First-principles data

DFT-r2SCAN gives Y<sub>2</sub>Ni<sub>16</sub>Zn [R3m] a net moment of 7.18 μB/formula unit. DFT-r2SCAN gives Na<sub>5</sub>PbO<sub>4</sub> [Pmmn] a total spin moment per formula unit of 0.00 μB. DFT-r2SCAN gives Ca<sub>3</sub>IrO<sub>6</sub> [R-3] a net moment per formula unit of 0.00 μB. BLYP gives NiB<sub>2</sub>SiO<sub>6</sub> [R-3] a net moment of 2.0 μB per formula unit.